DFT results

Compound, Symmetry, Theory, Result, experimental value
As₃PSc₈Se₃, "R3̄m, no. 166", DFT-r2SCAN, distance to the convex hull 49 meV per atom; atomization energy per atom 5.06 eV/atom; electronic DOS g(EF) 0.48 per eV per atom; bare Sommerfeld coefficient 17.1 mJ/(mol K²); crystal density 4.44 g/cm³, -
CoNiTi₆, "I4/mmm, no. 139", DFT-r2SCAN, distance to the convex hull 42 meV per atom; atomization energy per atom 4.85 eV/atom; electronic DOS g(EF) 0.85 per eV per atom; bare Sommerfeld coefficient 16.08 mJ/(mol K²); crystal density 5.53 g/cm³, -
HoIn₂Ni₉, "P4/mbm, no. 127", DFT-r2SCAN, distance to the convex hull 13 meV per atom; electronic DOS g(EF) 0.77 per eV per atom; bare Sommerfeld coefficient 21.8 mJ/(mol K²); crystal density 9.59 g/cm³; net non-4f magnetic moment 0.00 μB per formula unit, -
Ga₂La₆N, "C2/m, no. 12", DFT-r2SCAN, distance to the convex hull 101 meV per atom; atomization energy per atom 4.38 eV/atom; electronic DOS g(EF) 0.59 per eV per atom; bare Sommerfeld coefficient 12.60 mJ/(mol K²); crystal density 6.37 g/cm³, -
K2Ce2CrSe6, C2/m, r2SCAN+rVV10, distance to the convex hull 88 meV per atom; atomization energy per atom 4.36 eV/atom; electronic DOS g(EF) 0.96 per eV per atom; bare Sommerfeld coefficient 24.9 mJ/(mol K²); crystal density 4.44 g/cm³, -
C₂CuGaTa₄, "P6̄m2, no. 187", DFT-r2SCAN, distance to the convex hull 114 meV per atom; atomization energy per atom 7.17 eV/atom; electronic DOS g(EF) 0.40 per eV per atom; bare Sommerfeld coefficient 7.60 mJ/(mol K²); crystal density 13.12 g/cm³; heat of formation with spin-orbit effects included -0.450 eV/atom, -
La2Ni5Pt5, Pmmm, DFT-r2SCAN, distance to the convex hull 73 meV per atom; atomization energy per atom 5.55 eV/atom; electronic DOS g(EF) 0.66 per eV per atom; bare Sommerfeld coefficient 18.6 mJ/(mol K²); crystal density 12.9 g/cm³; heat of formation with spin-orbit effects included -0.568 eV/atom, -
ScNiRuGa, F-43m, DFT-r2SCAN, distance to the convex hull 0.0 meV per atom; atomization energy per atom 5.02 eV/atom; electronic DOS g(EF) 0.22 per eV per atom; bare Sommerfeld coefficient 2.04 mJ/(mol K²); crystal density 8.08 g/cm³, -
BiIn₄Sn₅, "P4/mmm, no. 123", DFT-r2SCAN, distance to the convex hull 165 meV per atom; atomization energy per atom 2.67 eV/atom; electronic DOS g(EF) 0.46 per eV per atom; bare Sommerfeld coefficient 10.8 mJ/(mol K²); crystal density 7.65 g/cm³; heat of formation with spin-orbit effects included 0.150 eV/atom, -
ordered Hf₀.₅Zr₀.₅As, "P6̄m2, no. 187", DFT-r2SCAN, distance to the convex hull 0.0 meV per atom; atomization energy per atom 5.69 eV/atom; electronic DOS g(EF) 0.31 per eV per atom; bare Sommerfeld coefficient 1.48 mJ/(mol K²); crystal density 8.65 g/cm³; heat of formation with spin-orbit effects included -1.244 eV/atom, -
Mn3GaC2, P63/mmc, DFT-r2SCAN, distance to the convex hull 47 meV per atom; atomization energy per atom 4.71 eV/atom; electronic DOS g(EF) 0.19 per eV per atom; bare Sommerfeld coefficient 2.64 mJ/(mol K²); crystal density 6.82 g/cm³, -
Ho₅S₇, "C2/m, no. 12", DFT-r2SCAN, distance to the convex hull 3 meV per atom; electronic DOS g(EF) 0.11 per eV per atom; bare Sommerfeld coefficient 3.1 mJ/(mol K²); crystal density 6.49 g/cm³, -
LaMn4Ga8, I4/mmm, DFT-r2SCAN, distance to the convex hull 63 meV per atom; atomization energy per atom 3.34 eV/atom; electronic DOS g(EF) 0.44 per eV per atom; bare Sommerfeld coefficient 13.4 mJ/(mol K²); crystal density 7.06 g/cm³, -
AlB2-type ytterbium disilicide (YbSi2), -, DFT-r2SCAN, distance to the convex hull 28 meV per atom; atomization energy per atom 4.32 eV/atom; electronic DOS g(EF) 0.41 per eV per atom; bare Sommerfeld coefficient 2.91 mJ/(mol K²); crystal density 6.95 g/cm³; heat of formation with spin-orbit effects included -0.538 eV/atom, density 7.54 g/cm³ (hexagonal)
CoZn₅, "Cm, no. 8", DFT-r2SCAN, distance to the convex hull 62 meV per atom; atomization energy per atom 2.02 eV/atom; electronic DOS g(EF) 0.34 per eV per atom; bare Sommerfeld coefficient 4.80 mJ/(mol K²); crystal density 8.09 g/cm³, -
K₃Nb₈O₂₁, "P6₃/mcm, no. 193", DFT-r2SCAN, distance to the convex hull 0.0 meV per atom; atomization energy per atom 6.39 eV/atom; electronic DOS g(EF) 0.18 per eV per atom; bare Sommerfeld coefficient 13.4 mJ/(mol K²); crystal density 4.52 g/cm³, -
Hf2NbSi2, P4/mbm, DFT-r2SCAN, distance to the convex hull 0.0 meV per atom; atomization energy per atom 6.56 eV/atom; electronic DOS g(EF) 0.34 per eV per atom; bare Sommerfeld coefficient 3.95 mJ/(mol K²); crystal density 9.75 g/cm³; heat of formation with spin-orbit effects included -0.865 eV/atom, -
Ag₂Ga₂Mg₅, "C2/m, no. 12", DFT-r2SCAN, distance to the convex hull 75 meV per atom; atomization energy per atom 2.33 eV/atom; electronic DOS g(EF) 0.26 per eV per atom; bare Sommerfeld coefficient 5.58 mJ/(mol K²); crystal density 4.55 g/cm³, -
BaIn₃Mg, "I4̄m2, no. 119", DFT-r2SCAN, distance to the convex hull 0.0 meV per atom; atomization energy per atom 2.69 eV/atom; electronic DOS g(EF) 0.32 per eV per atom; bare Sommerfeld coefficient 3.75 mJ/(mol K²); crystal density 5.70 g/cm³, -
Ho5Ga3, P4/ncc, DFT-r2SCAN, distance to the convex hull 10 meV per atom; electronic DOS g(EF) 0.61 per eV per atom; bare Sommerfeld coefficient 11.52 mJ/(mol K²); crystal density 8.59 g/cm³, -
La8GeSe4S3, R-3m, r2SCAN+rVV10, distance to the convex hull 9 meV per atom; atomization energy per atom 5.84 eV/atom; electronic DOS g(EF) 0.47 per eV per atom; bare Sommerfeld coefficient 17.8 mJ/(mol K²); crystal density 6.04 g/cm³, -
NbSe₂Ta₂Te₄, "P3m1, no. 156", r2SCAN+rVV10, distance to the convex hull 63 meV per atom; atomization energy per atom 4.89 eV/atom; electronic DOS g(EF) 0.45 per eV per atom; bare Sommerfeld coefficient 9.63 mJ/(mol K²); crystal density 7.79 g/cm³, -
Ag₂InMgTe₄, "I4̄, no. 82", r2SCAN+rVV10, distance to the convex hull 77 meV per atom; atomization energy per atom 2.97 eV/atom; electronic DOS g(EF) 0.59 per eV per atom; bare Sommerfeld coefficient 11.12 mJ/(mol K²); crystal density 5.50 g/cm³; heat of formation with spin-orbit effects included -0.365 eV/atom, -
Co₉Mg₂Sc, "R3̄m, no. 166", DFT-r2SCAN, distance to the convex hull 37 meV per atom; atomization energy per atom 4.21 eV/atom; electronic DOS g(EF) 0.72 per eV per atom; bare Sommerfeld coefficient 20.3 mJ/(mol K²); crystal density 6.61 g/cm³, -
FeGaNbNi, "I4̄m2, no. 119", DFT-r2SCAN, distance to the convex hull 85 meV per atom; atomization energy per atom 4.89 eV/atom; electronic DOS g(EF) 0.55 per eV per atom; bare Sommerfeld coefficient 5.20 mJ/(mol K²); crystal density 8.65 g/cm³, -
CGaMoNb, "P3̄m1, no. 164", DFT-r2SCAN, distance to the convex hull 52 meV per atom; atomization energy per atom 6.00 eV/atom; electronic DOS g(EF) 0.46 per eV per atom; bare Sommerfeld coefficient 4.36 mJ/(mol K²); crystal density 8.12 g/cm³, -
Sc2ZrGaO, P4/mmm, DFT-r2SCAN, distance to the convex hull 106 meV per atom; atomization energy per atom 5.40 eV/atom; electronic DOS g(EF) 0.67 per eV per atom; bare Sommerfeld coefficient 7.90 mJ/(mol K²); crystal density 5.34 g/cm³, -
Ba₄Ca₅Sr₄, "I4/m, no. 87", DFT-r2SCAN, distance to the convex hull 17 meV per atom; atomization energy per atom 1.98 eV/atom; electronic DOS g(EF) 0.71 per eV per atom; bare Sommerfeld coefficient 21.7 mJ/(mol K²); crystal density 2.59 g/cm³, -
Na₂PuTe₄U, "P2/m, no. 10", r2SCAN+rVV10, distance to the convex hull 0.0 meV per atom; atomization energy per atom 4.02 eV/atom; electronic DOS g(EF) 0.30 per eV per atom; bare Sommerfeld coefficient 5.60 mJ/(mol K²); crystal density 6.63 g/cm³; heat of formation with spin-orbit effects included -1.241 eV/atom, -
AgMgRhY, "F4̄3m, no. 216", DFT-r2SCAN, distance to the convex hull 95 meV per atom; atomization energy per atom 3.98 eV/atom; electronic DOS g(EF) 0.63 per eV per atom; bare Sommerfeld coefficient 5.96 mJ/(mol K²); crystal density 6.99 g/cm³, -
Mg2Zn3Ga4, Fmmm, DFT-r2SCAN, distance to the convex hull 83 meV per atom; atomization energy per atom 2.16 eV/atom; electronic DOS g(EF) 0.31 per eV per atom; bare Sommerfeld coefficient 6.48 mJ/(mol K²); crystal density 5.66 g/cm³, -
Mn2SbAs, P-6m2, DFT-r2SCAN, distance to the convex hull 38 meV per atom; atomization energy per atom 3.27 eV/atom; electronic DOS g(EF) 0.42 per eV per atom; bare Sommerfeld coefficient 3.96 mJ/(mol K²); crystal density 6.49 g/cm³; heat of formation with spin-orbit effects included -0.303 eV/atom, -